DFT results

With r²SCAN, we obtain for V$_2$Zn$_2$Cu$_3$CsO$_{10}$Cl in C2 a volume of the conventional unit cell (38 atoms) of 591.3 Å³.

Calculations on CaFe2O4-type Ho$_2$BaO$_4$ with r²SCAN yield a volume of the conventional unit cell (Z = 4) of 429.0 Å³.

With HSE06+D3, we obtain for Sn$_2$S$_3$Se in C2/m a volume of the conventional unit cell of 584.3 Å³ and a number of formula units Z of 4.

With r²SCAN, we obtain for TmNdSiO$_5$ in P2$_1$/c a volume of the conventional unit cell of 413.4 Å³ and a number of formula units Z of 4.

Calculations on Au$_3$La$_4$Ge in Pmm2 with HISS yield a volume of the conventional unit cell of 225.2 Å³ and a number of formula units Z of 1.

With r2SCANh, we obtain for Cr$_3$Ni$_2$Te$_6$ in P$\bar{3}$1m a volume of the conventional unit cell (11 atoms) of 251.5 Å³.

With r²SCAN, we obtain for Zr5BeGe3 in P63/mcm a volume of the conventional unit cell (18 atoms) of 329.8 Å³.

With r2SCAN+U, we obtain for CaMnS$_2$O$_8$ in P$\bar{3}$m1 a volume of the conventional unit cell (Z = 1) of 156.1 Å³.

Calculations on Al$_2$In$_2$NSb$_3$ in Amm2 with PET-OMAD-S (machine-learned potential) yield a volume of the conventional unit cell of 434.3 Å³ and a number of formula units Z of 2.

Calculations on PdAgCd2 in Fm-3m with GGA-PBEsol yield a volume of the conventional unit cell (Z = 4) of 275.8 Å³.

With r2SCAN+D3(BJ)-ATM, we obtain for KZrF5 in Immm a volume of the conventional unit cell of 279.8 Å³ and a number of formula units Z of 2.

With GFN1-xTB (tight binding), we obtain for Pt in I4/mmm a volume of the conventional unit cell of 34.69 Å³ and a number of atoms in the cell of 2.

With EAM (force field), we obtain for α-Al a volume of the conventional unit cell of 66.43 Å³, a number of atoms in the cell of 4 and a volume per atom of 16.61 Å³.

Calculations on CuMnSrGe$_2$ in P4$_2$/mmc with r²SCAN yield a volume of the conventional unit cell of 194.1 Å³ and a number of atoms in the cell of 10.

Calculations on Si$_2$B$_2$O$_7$ in C2/m with r²SCAN yield a volume of the conventional unit cell of 169.8 Å³ and a number of formula units Z of 2.

With r2SCAN+rVV10, we obtain for Ba$_5$Sb$_2$O$_2$ in Ima2 a volume of the conventional unit cell of 1246 Å³, a number of atoms in the cell of 36 and a volume per atom of 34.61 Å³.

With OFR2, we obtain for Zn$_3$CdCsAs$_3$ in Pmm2 a volume of the conventional unit cell (8 atoms) of 190.0 Å³ and a volume per atom of 23.75 Å³.

With PBEsol+D3, we obtain for BiAlO$_3$ in R$\bar{3}$ (remark: doubtful: it relaxed to a cell whose proportions differ from the given one's by over 8%) a volume of the conventional unit cell (hexagonal axes, Z = 6) of 392.9 Å³ and a volume per atom of 13.10 Å³.

Calculations on Hf4S3Se2Te3 in P3m1 with rVV10 yield a volume of the conventional unit cell of 316.6 Å³ and a number of atoms in the cell of 12.

With HSE06+D3, we obtain for In$_2$CuAsTe$_2$ in I$\bar{4}$m2 a volume of the conventional unit cell of 341.0 Å³, a number of atoms in the cell of 12 and a volume per atom of 28.42 Å³.

With SCAN, we obtain for V in Im$\bar{3}$m a volume of the conventional unit cell (2 atoms) of 26.32 Å³.

Calculations on CuLaOTe in P4/nmm with vdW-DF-cx yield a volume of the conventional unit cell of 157.8 Å³, a number of atoms in the cell of 8 and a volume per atom of 19.73 Å³.

With GGA-PBEsol, we obtain for AuRh$_2$Y$_2$ in P4/mbm a volume of the conventional unit cell (10 atoms) of 195.5 Å³.

Calculations on wurtzite MgTe in P63mc with r2SCAN+rVV10 yield a volume of the conventional unit cell of 133.7 Å³ and a number of formula units Z of 2.

Calculations on La2NiZnS6 in R-3 with SevenNet-0 (machine-learned potential) yield a volume of the conventional unit cell (hexagonal axes) of 597.7 Å³ and a number of formula units Z of 3.

Calculations on Na2PdO2 in Cmc21 with HSE06+D3 yield a volume of the conventional unit cell (20 atoms) of 243.8 Å³.

With GGA-PBEsol, we obtain for InScN$_2$ in Cm a volume of the conventional unit cell of 285.9 Å³, a number of formula units Z of 6 and a volume per atom of 11.91 Å³.

With HSE, we obtain for Ruddlesden-Popper TiSr$_2$O$_4$ a volume of the conventional unit cell (Z = 2) of 189.0 Å³.

Calculations on HfTi$_2$CN$_2$ in P3m1 with GGA-PBEsol yield a volume of the conventional unit cell of 61.57 Å³ and a number of formula units Z of 1.

Calculations on Fe$_2$Sr$_3$LiN$_3$ in Cccm with r²SCAN yield a volume of the conventional unit cell (36 atoms) of 645.8 Å³.

With PET-OMat-S (machine-learned potential), we obtain for Pb2CGe in R3m a volume of the conventional unit cell (hexagonal axes, Z = 3) of 313.5 Å³.

With GGA-PBE, we obtain for Ir$_3$CeB in Pm$\bar{3}$m a volume of the conventional unit cell of 77.60 Å³, a number of atoms in the cell of 5 and a volume per atom of 15.52 Å³.